Simulation summary

1. Cu₄Mo₅O₁₇ (#2): r²SCAN+U unit cell volume 635.4 Å³, number of atoms in the cell 52
2. La₈RuIr₂Pd (#10): r2SCAN meta-GGA unit cell volume (12 atoms) 403.3 Å³, volume per atom 33.61 Å³
3. ZrPd₂Zn (#194): DFT (PBEsol) unit cell volume (Z = 2) 132.9 Å³, volume per atom 16.61 Å³
4. Si7C (P-43m): DFT (PBEsol) unit cell volume (8 atoms) 137.9 Å³
5. LaCu4Ga (Cmmm): PET-OMAD-S (machine-learned potential) unit cell volume (Z = 2) 189.1 Å³
6. PbBi2S4 (R-3m): vdW-DF-C09 unit cell volume (hexagonal axes, 21 atoms) 538.9 Å³, volume per atom 25.66 Å³
7. KLiSiF₆ (#149): r2SCAN meta-GGA unit cell volume (Z = 1) 121.8 Å³
8. MoAl₂ (#141): SevenNet-l3i5 (machine-learned potential) unit cell volume 367.1 Å³, number of formula units Z 8
9. FePt₄PdP (#123): DFT (PBEsol) unit cell volume (7 atoms) 102.2 Å³, volume per atom 14.60 Å³
10. Bi₂AlO₄F (#12): r2SCAN meta-GGA unit cell volume (Z = 2) 234.3 Å³, volume per atom 14.64 Å³
11. Ba2Cu3O4Br2 (I4/mmm): r2SCAN meta-GGA unit cell volume (Z = 2) 455.2 Å³
12. AsSeF (#4): DFT-LDA unit cell volume (6 atoms) 106.3 Å³
13. KN5 (Pnma): r2SCAN meta-GGA unit cell volume (Z = 4) 368.2 Å³
14. CdBeZn₂S₄ (#156): MACE-MPA-0 (machine-learned potential) unit cell volume (Z = 1) 161.7 Å³
15. Cs₂PdCl₆ (#225): DFT (PBEsol) unit cell volume (36 atoms) 1050 Å³, volume per atom 29.16 Å³
16. Ti₂CTe₂ (#139): rVV10 unit cell volume (10 atoms) 230.2 Å³
17. Cd7S2Se2Te3 (R3m): DFT (PBEsol) unit cell volume (hexagonal axes, 42 atoms) 1246 Å³, volume per atom 29.67 Å³
18. Sc3GaO6 (R3): MACE-MPA-0 (machine-learned potential) unit cell volume (hexagonal axes) 344.6 Å³, number of atoms in the cell 30, volume per atom 11.49 Å³
19. CaYAlO₄ (#36): HSE06 hybrid DFT unit cell volume (28 atoms) 314.2 Å³
20. Cs₄BiVCl₁₂ (#166): MACE-MPA-0 (machine-learned potential) unit cell volume (hexagonal axes, Z = 3) 1949 Å³
21. TaNbCN (#123): DFT (PBE) unit cell volume (Z = 1) 43.92 Å³
22. TaNb₂P₃ (#187): DFT (PBE) unit cell volume 96.32 Å³, number of atoms in the cell 6, volume per atom 16.05 Å³
23. LuCo₂Ge₂ (#139): r²SCAN+rVV10 unit cell volume 148.7 Å³, number of formula units Z 2
24. InGa4PSb4 (R3m): r2SCAN meta-GGA unit cell volume (hexagonal axes, 30 atoms) 849.8 Å³, volume per atom 28.33 Å³
25. Pd₄AsN₇ (#146): r2SCAN meta-GGA unit cell volume (hexagonal axes, 36 atoms) 437.1 Å³
26. CsAu₂Zn₂ (#139): r²SCAN+rVV10 unit cell volume 238.5 Å³, number of formula units Z 2
27. ZrTi3Be3Si3 (Amm2): r2SCAN meta-GGA unit cell volume (20 atoms) 274.0 Å³
28. Rh₄CuNi₃Al₄ (#38): N12 (remark: doubtful: it relaxed to a cell whose proportions differ from the given one's by over 8%) unit cell volume (Z = 2) 342.7 Å³, volume per atom 14.28 Å³
29. SrTa₂O₆ (#55): r2SCAN meta-GGA unit cell volume (Z = 2) 240.4 Å³
30. CaBiO₂Cl (#11): DFT (PBEsol) unit cell volume (Z = 2) 193.8 Å³, volume per atom 19.38 Å³
31. TaNbO₅ (#10): MACE-MPA-0 (machine-learned potential) (remark: doubtful: it relaxed to a cell whose proportions differ from the given one's by over 8%) unit cell volume (Z = 2) 245.1 Å³
32. MgCu₂GeTe₄ (#38): r2SCAN meta-GGA unit cell volume 458.6 Å³, number of formula units Z 2, volume per atom 28.66 Å³